La3TiO6 (Cmc21) by PBEsol+DMFT at 600 K, paramagnetic => max. local √⟨m_z²⟩ (DMFT) 1.36 μ_B, DMFT long-time local moment along one axis in the paramagnetic state, maximum over sites 0.93 μ_B, calculated energy gap of the paramagnetic state from dynamical mean-field theory 1.1 eV
Mg3MnO4 (I4/mmm, no. 139) by PBEsol+DMFT at 600 K, paramagnetic => max. local √⟨m_z²⟩ (DMFT) 4.84 μ_B, DMFT long-time local moment along one axis in the paramagnetic state, maximum over sites 4.82 μ_B, calculated energy gap of the paramagnetic state from dynamical mean-field theory 3.56 eV